Computed values

When Y2NiN2 (yttrium nickel nitride) (I4/mmm, #139) is calculated with DFT (r2SCAN), the L* value is 58, the a* (CIELAB colour) is 2, the CIE 1976 b* coordinate is 0.00 and the chroma (C*_ab) is 2.
We ran DFT (r2SCAN) on La3Ni2Zn2Si4 (Immm) and found that its L* value is 74, its a* (CIELAB colour) is -1, its CIE 1976 b* coordinate is 6 and its chroma (C*_ab) is 6.
When BaSr2LaPd (P4/mmm) is calculated with DFT (r2SCAN), the L* value is 79, the a* (CIELAB colour) is -1, the CIE 1976 b* coordinate is 4 and the chroma (C*_ab) is 5.
We ran DFT (r2SCAN) on Nb2VIr (Ama2) and found that its L* value is 85, its a* (CIELAB colour) is -1, its CIE 1976 b* coordinate is 3 and its chroma (C*_ab) is 4.
We ran DFT (r2SCAN) on CeNi2Al5 intermetallic (Immm, #71) and found that its L* value is 78, its a* (CIELAB colour) is 0.00, its CIE 1976 b* coordinate is 1 and its chroma (C*_ab) is 1.
We ran DFT (r2SCAN) on Sc2MgAl (P4/mmm) and found that its L* value is 79, its a* (CIELAB colour) is 0.00, its CIE 1976 b* coordinate is 3 and its chroma (C*_ab) is 3.
When Ti2NbBi (P4/mmm) is calculated with DFT (r2SCAN), the L* value is 79, the a* (CIELAB colour) is -1, the CIE 1976 b* coordinate is 2 and the chroma (C*_ab) is 3.
When NiPtSi2 (P4mm) is calculated with DFT (r2SCAN), the L* value is 77, the a* (CIELAB colour) is -2, the CIE 1976 b* coordinate is 1 and the chroma (C*_ab) is 2.
When AgInTiTe3 (silver indium titanium telluride) (P21/m, #11) is calculated with r2SCAN+rVV10, the L* value is 74, the a* (CIELAB colour) is 0.00, the CIE 1976 b* coordinate is 4 and the chroma (C*_ab) is 4.
When LaY2Pd9 intermetallic (P4/mmm, #123) is calculated with DFT (r2SCAN), the L* value is 75, the a* (CIELAB colour) is -1, the CIE 1976 b* coordinate is -7 and the chroma (C*_ab) is 7.
When Y5Sb4Se (Immm) is calculated with r2SCAN+rVV10, the L* value is 68, the a* (CIELAB colour) is -1, the CIE 1976 b* coordinate is 0.00 and the chroma (C*_ab) is 1.
When ZrNi4Au intermetallic (F-43m, #216) is calculated with DFT (r2SCAN), the L* value is 82, the a* (CIELAB colour) is 1, the CIE 1976 b* coordinate is 13 and the chroma (C*_ab) is 13.